Calculated properties

At the DFT (PBEsol) level, tetragonal MnCu4Al5 in P4/mmm, tetragonal shows a cell volume V of 127.4 Å³, a number of formula units Z of 1 and a volume per atom of 12.74 Å³.

According to DFT (r2SCAN), cubic Mg2NbIr in F-43m, cubic has a cell volume V (Z = 4) of 261.8 Å³.

According to PET-OMAD-S (machine-learned potential), rhombohedral Zr4SiN5 in R-3m, rhombohedral has a cell volume V (hexagonal axes, Z = 3) of 329.6 Å³ and a volume per atom of 10.99 Å³.

According to DFT (PBEsol), orthorhombic YMoN3 in Ama2, orthorhombic has a cell volume V of 287.0 Å³ and a number of atoms in the cell of 20.

At the DFT (r2SCAN) level, monoclinic ordered Ba0.5Ca0.5AgAs0.5P0.5 in C2/m, monoclinic shows a cell volume V of 578.3 Å³ and a number of atoms in the cell of 24.

At the rigid-ion Morse (force field) level, monoclinic ordered Ge0.25Si0.75O2 in C2/m, monoclinic shows a cell volume V of 206.6 Å³ and a number of atoms in the cell of 24.

At the r²SCAN+D3(BJ) level, orthorhombic MoSSe in Pmmn, orthorhombic shows a cell volume V of 231.0 Å³, a number of formula units Z of 4 and a volume per atom of 19.25 Å³.

According to DFT (PBEsol), Rh3Zn in Pm-3m has a cell volume V of 53.76 Å³ and a number of formula units Z of 1.